Computed values

Calculations on Co2MnGe(110) (Fm-3m) with a NbAu2(11-20) (P6/mmm) overlayer with r²SCAN+rVV10 yield an ideal work of separation (W_sep) of 3.83 J/m^2, a shortest interfacial contact distance of 2.64 Å and a contact potential difference of 0.394 eV. Calculations on ZrRu(100) (Pm-3m) with a nickel diantimonide (101) (Pnnm) overlayer, lattice match 2 with r²SCAN+rVV10 yield an ideal work of separation (W_sep) of 3.01 J/m^2, a shortest interfacial contact distance of 2.59 Å and a contact potential difference of 0.570 eV. Calculations on BaMg2Sb2(0001) (P-3m1) with a tungsten diboride (0001) (P6_3/mmc) overlayer with r²SCAN+rVV10 (remark: this method failed a lab check: work of separation) yield an ideal work of separation (W_sep) of 2.16 J/m^2. Calculations on zinc tin phosphide (110) (I-42d) with a copper indium sulfide (110) (I-42d) overlayer with r²SCAN+rVV10 yield an ideal work of adhesion of 1.60 J/m^2, a shortest interfacial contact distance of 2.24 Å and a dipole at the interface of 0.03 eV. With r²SCAN+rVV10, we obtain for IGZO(11-20) (R3m) with a calcium cyanamide (01-12) (R-3m) overlayer an ideal work of separation (W_sep) of 0.987 J/m^2, a shortest interfacial contact distance of 2.19 Å and an interfacial dipole energy of -0.521 eV. Calculations on titanium dioxide (110) (P4_2/mnm) with a lead fluoride (110) (Fm-3m) overlayer with r²SCAN+rVV10 yield an ideal work of separation (W_sep) of 0.808 J/m^2, a shortest interfacial contact distance of 1.91 Å and an interfacial dipole energy of -1.76 eV. Calculations on Ca4Sb2O(001) (I4/mmm) with a Ca3SnO(100) (Pm-3m) overlayer with r²SCAN+rVV10 yield an ideal work of separation (W_sep) of 0.897 J/m^2, a shortest interfacial contact distance of 2.20 Å and an interfacial dipole energy of -0.399 eV. Measurements on Al on Al2O3 (α) find a work of adhesion of 0.9 J/m² (single crystal, liquid metal, approximate value). Calculations on an aluminum(111)/alumina(01−12) (corundum type) stack with r²SCAN+rVV10 (remark: this method failed a lab check: a work of adhesion's change between two substrates) yield a separation work of 1.24 J/m^2, a work of adhesion (capped at twice the metal surface energy) of 1.24 J/m^2 and a contact angle of 78 degrees. With r²SCAN+rVV10, we obtain for gallium arsenide (110) (F-43m) with a HgCdO2(11-1) (C2/m) overlayer an ideal work of separation (W_sep) of 0.930 J/m^2, a shortest interfacial contact distance of 1.78 Å and an interfacial dipole energy of -0.243 eV. With r²SCAN+rVV10, we obtain for a bilayer of NiBr2 a work of adhesion (W_ad) of 0.22 J/m^2, an interlayer shear force constant per unit area of 10.5 GPa/nm and an interlayer gap d_gap (nucleus to nucleus) of 3.297 Å. With r²SCAN+rVV10, we obtain for potassium trisulfide (110) (Cmc2_1) with an actinium dihydride (111) (Fm-3m) overlayer (remark: this method failed a lab check: work of separation) an ideal work of separation (W_sep) of 1.87 J/m^2. Calculations on PbBi2S4(100) (Pnma) with a strontium fluoride (111) (Fm-3m) overlayer with r²SCAN+rVV10 yield an ideal work of separation (W_sep) of 0.395 J/m^2, a shortest interfacial contact distance of 2.54 Å and an interfacial dipole energy of -0.391 eV. Calculations on Ga2AsP(100) (P-4m2) [zincblende (110)] with an ytterbium disilicide (11-21) (P6/mmm) overlayer, lattice match 2 with r²SCAN+rVV10 (remark: this method failed a lab check: work of separation) yield an ideal work of separation (W_sep) of 1.25 J/m^2. With r²SCAN+rVV10, we obtain for titanium trialuminide (112) (I4/mmm) with a sodium(110) (Im-3m) overlayer an ideal work of separation (W_sep) of 1.04 J/m^2, a shortest interfacial contact distance of 2.90 Å and a contact potential difference of -1.28 eV. Calculations on a tantalum(110)/bixbyite-structured scandium oxide (110) stack with r²SCAN+rVV10 (remark: this method failed a lab check: a work of adhesion's change between two substrates) yield a separation work of 1.83 J/m^2, a work of adhesion (capped at twice the metal surface energy) of 1.83 J/m^2 and a contact angle of 111 degrees. Calculations on iridium trifluoride (0001) (R-3c) with a silver(111) (Fm-3m) overlayer with r²SCAN+rVV10 (remark: this method failed a lab check: work of separation) yield an ideal work of separation (W_sep) of 1.56 J/m^2. With r²SCAN+rVV10, we obtain for calcium sulfide (100) (Fm-3m) with a barium titanate (100) (P4mm) overlayer an ideal work of separation (W_sep) of 1.78 J/m^2, a shortest interfacial contact distance of 2.43 Å and an interfacial dipole energy of 0.351 eV. With r²SCAN+rVV10, we obtain for cadmium selenide (10-10) (P6_3mc) with a hafnium disulfide (0001) (P-3m1) overlayer an ideal work of separation (W_sep) of 0.213 J/m^2, a shortest interfacial contact distance of 3.11 Å and an interfacial dipole energy of -0.122 eV. With r²SCAN+rVV10, we obtain for Fm-3m CaF2(111) on Cmcm CaSO4(001) an ideal work of separation (W_sep) of 0.56 J/m^2, a shortest interfacial contact distance of 2.23 Å and an interfacial dipole energy of -0.59 eV. With r²SCAN+rVV10, we obtain for HfRu(100) (Pm-3m) with a Cu15Si4(100) (I-43d) overlayer an ideal work of separation (W_sep) of 3.92 J/m^2, a shortest interfacial contact distance of 2.35 Å and a contact potential difference of 0.71 eV. Calculations on I4/m Ti5Te4(110) on Fm-3m NaH(100) with r²SCAN+rVV10 (remark: this method failed a lab check: work of separation) yield an ideal work of separation (W_sep) of 0.447 J/m^2. With r²SCAN+rVV10, we obtain for alumina(0001) (R-3c) with a RbHoS2(0001) (R-3m) overlayer an ideal work of separation (W_sep) of 0.483 J/m^2, a shortest interfacial contact distance of 2.51 Å and an interfacial dipole energy of -2.68 eV. With r²SCAN+rVV10, we obtain for SrAs(10-10) (P-62m) with a silver(100) (Fm-3m) overlayer (remark: this method failed a lab check: work of separation) an ideal work of separation (W_sep) of 1.32 J/m^2. Calculations on Fm-3m Ir(111) on I4/mcm CuAl2(110) with r²SCAN+rVV10 yield an ideal work of separation (W_sep) of 5.30 J/m^2, a shortest interfacial contact distance of 2.47 Å and a contact potential difference of 1.05 eV. With r²SCAN+rVV10, we obtain for P-62m SrP(10-10) on I4/mmm Bi2O2Se(103) an ideal work of separation (W_sep) of 1.46 J/m^2, a shortest interfacial contact distance of 2.36 Å and an interfacial dipole energy of -0.921 eV. Calculations on Zn(0001) on Al-ended V2AlC(0001) (211 MAX structure) with r²SCAN+rVV10 yield a separation work of 1.56 J/m^2, a work of adhesion (capped at twice the metal surface energy) of 1.15 J/m^2, a contact angle of 0 degrees and an interface distance d_int of 2.46 Å. Calculations on tin monosulfide (100) (Pnma) with a lead iodide (0001) (P6_3mc) [4H polytype] overlayer with r²SCAN+rVV10 yield an ideal work of separation (W_sep) of 0.250 J/m^2, a shortest interfacial contact distance of 3.77 Å and an interfacial dipole energy of -0.0112 eV. Calculations on magnesium oxide (100) (Fm-3m) with a tin monoxide (001) (P4/nmm) overlayer with r²SCAN+rVV10 yield an ideal work of separation (W_sep) of 0.287 J/m^2, a shortest interfacial contact distance of 3.51 Å and an interfacial dipole energy of -0.00482 eV. With r²SCAN+rVV10, we obtain for gold(111) (Fm-3m) with an iron monostannide (0001) (P6/mmm) overlayer an ideal work of separation (W_sep) of 2.37 J/m^2, a shortest interfacial contact distance of 2.70 Å and a contact potential difference of -0.590 eV. With r²SCAN+rVV10, we obtain for MgPdF6(0001) (R-3) with an argon(111) (Fm-3m) overlayer an ideal work of separation (W_sep) of 0.165 J/m^2, a shortest interfacial contact distance of 3.18 Å and an interfacial dipole energy of -0.101 eV. With r²SCAN+rVV10, we obtain for nickel diantimonide (010) (Pnnm) with an yttrium phosphide (100) (Fm-3m) overlayer, lattice match 4 an ideal work of separation (W_sep) of 0.931 J/m^2, a shortest interfacial contact distance of 2.54 Å and a contact potential difference of -0.694 eV. With r²SCAN+rVV10, we obtain for P63mc AlN(11-20) on Pna21 MgSiN2(010) an ideal work of separation (W_sep) of 4.89 J/m^2, a shortest interfacial contact distance of 1.78 Å and an interfacial dipole energy of 0.424 eV.